Ac2O2(SO4) (space group #15)
functional: r²SCAN
splitting of the top two valence bands: 0.00 eV

Sr2Zn2O2TeSe (space group #156)
functional: HSE
calculated band gap: 1.94 eV

BaIrGa (space group #129)
functional: r2SCAN+rVV10
shear modulus: 22 GPa
Young modulus: 54 GPa

PrNbO4(010) covered by Pt(111)
functional: r2SCAN+rVV10
remark: this method failed a lab check: work of separation
ideal work of separation (W_sep): 0.942 J/m^2

C6H8ClNO (space group #14)
functional: r2SCAN+rVV10
formation energy from the elements: -0.31 eV/atom

HfNbMn2 (space group #139)
functional: r²SCAN
average net Bader charge per Hf atom: 0.91 e
average net Bader charge per Nb atom: -0.08 e
average net Bader charge per Mn atom: -0.41 e

In4N2PSb (space group #156), -3% biaxial strain in the (0001) plane, other dimensions held
functional: HSE
calculated band gap: 0.00 eV

Ti2Ni2In (space group P42/mnm)
functional: r²SCAN
bare Drude plasma energy: 3.03 eV
minimum unscreened plasma energy over polarizations: 2.18 eV
lowest bulk plasmon energy: 14.73 eV
plasmonic quality factor −ε_1/ε_2 at 633 nm: 0.14
fraction of incident sunlight absorbed by an opaque specimen: 41 %
visible light transmission (VLT) through a 10 nm film: 19 %

In5Ga2ScN8 (space group #156)
functional: GGA-PBEsol
cell volume per atom: 14.3 Å^3/atom

BaCdAsI (space group #166)
functional: r2SCAN+rVV10
cell volume per atom: 35.0 Å^3/atom

MgMnN2 (space group #166), at 600 K
functional: r²SCAN
phonon thermal conductivity: 14 W m⁻¹ K⁻¹
κ_L (isotopically pure): 15 W m⁻¹ K⁻¹
polycrystalline lattice thermal conductivity (100 nm grain size): 11 W m⁻¹ K⁻¹
phonon thermal diffusivity D_ph: 3.5 mm²/s
volumetric heat capacity at constant volume: 4.16 MJ/(m³ K)
anharmonic linewidth/frequency (heat-capacity-weighted, %): 1.7

NaAcRuH6 (space group P3m1)
functional: r²SCAN
shortest Ru–H bond length: 1.70 Å
shortest Na–H bond length: 2.37 Å
shortest Ac–H bond length: 2.56 Å

C14H10O4 (space group P2/c)
functional: r2SCAN+rVV10
n(C 2p) per atom summed over filled states: 2.7
DOS-weighted average of E − E_VBM over occupied C 2p states: -4.99 eV
n(H 1s) per atom summed over filled states: 0.6
DOS-weighted average of E − E_VBM over occupied H 1s states: -6.18 eV
n(O 2p) per atom summed over filled states: 4.6
DOS-weighted average of E − E_VBM over occupied O 2p states: -4.54 eV

Sr2NiRh (space group #38)
functional: r2SCAN+SOC
orbital moment of Ni for a-axis magnetisation: 0.032 μB
Ni orbital moment for magnetization along the b axis: 0.030 μB

V3Cr2 (space group #139)
functional: r²SCAN
mean V Bader volume: 11.8 Å^3
mean Cr Bader volume: 13.9 Å^3

KBa6Ag3Te14 (space group #193), (20-21) face
functional: r2SCAN+rVV10
remark: may be polar
specific surface energy: 0.56 J/m^2

Hf6AlP2 (space group P-62m)
functional: r²SCAN
ω_p: 2.42 eV
v_F,rms: 4.34 ×10⁵ m/s
ρ·λ: 37.0 ×10⁻¹⁶ Ω m²
lowest plasma frequency ω_p: 1.80 eV
maximum plasma frequency: 3.33 eV
resistivity–mean free path product along the best axis: 20.0 ×10⁻¹⁶ Ω m²

TaNb3N4 (space group Cm)
functional: GGA-PBEsol
remark: doubtful: two programs disagree under PBEsol
formation energy from the elements: -1.30 eV/atom

InSiSe3 (space group #162), conduction-band electrons
functional: r2SCAN+SOC
S at carrier concentration 1e+18 cm⁻³ and T = 600 K: -358 μV K⁻¹
S at carrier concentration 1e+19 cm⁻³ and T = 600 K: -181 μV K⁻¹
S at carrier concentration 1e+20 cm⁻³ and T = 600 K: -115 μV K⁻¹

Pd5Au2Te (space group #139), (100) face, 10.2 Å film
functional: HSE
remark: doubtful: it includes the strain energy of another functional's geometry
specific surface energy: 1.09 J/m^2

Pd8Cu2Bi (space group #12)
functional: r²SCAN
bulk modulus: 163 GPa

TlI (space group Cmcm), (111) surface, ending in I over Tl
functional: r2SCAN+rVV10
mean of the two principal surface stresses (tension positive): 0.0 N/m

rock-salt barium sulfide, P dopant on a S site
functional: r2SCAN+rVV10 with HSE06 band edges
remark: further charges may be stable
(3+/0) transition level above the valence band: 0.79 eV
(3+/0) transition level below the conduction band: 2.33 eV
(0/1-) acceptor level above the valence band: 1.69 eV
(0/1-) acceptor level below the conduction band: 1.43 eV

NaBr(100)/BaZnOS(010) heterojunction
functional: r2SCAN+rVV10 with HSE06 band edges
VBO (NaBr relative to BaZnOS): -1.30 eV
CBO (NaBr relative to BaZnOS): 0.660 eV

KZnScS3 (space group Cmcm)
functional: r²SCAN
calculated density: 3.00 g/cm^3
ΔE vs. competing phases: 20 meV/atom
energy of cohesion: 4.20 eV/atom

beta-zirconium monosilicide (space group #63), at 600 K
functional: r²SCAN
cubic anharmonic force as a percentage of the harmonic force at classical thermal displacements: 17
percentage contribution of four-phonon processes to the scattering of heat-carrying phonons: 5
off-diagonal contribution to lattice thermal conductivity in percent: 1

ZrPtIn5 (space group P4/mmm)
functional: r²SCAN
DOS(E_F) (with SOC): 0.39 per eV per atom

Sc3Ru (space group #63)
functional: r²SCAN
mean Sc Bader volume: 15.8 Å^3
mean Ru Bader volume: 36.7 Å^3

K5CuO2Te (space group #123)
functional: GGA-PBEsol
cell volume per atom: 28.2 Å^3/atom

C8H7NO4 (space group P21/c)
functional: r2SCAN+rVV10
average net Bader charge per C atom: 0.29 e
average net Bader charge per H atom: 0.10 e
average net Bader charge per O atom: -0.85 e
average net Bader charge per N atom: 0.36 e

BaSrNiSbO6 (space group #216)
functional: r²SCAN
formation energy from the elements: -2.14 eV/atom

Y6Ge2Se3S (space group #12)
functional: r²SCAN
S quadrupolar coupling magnitude: 2.07 MHz
max. NQR freq. (S): 1.03 MHz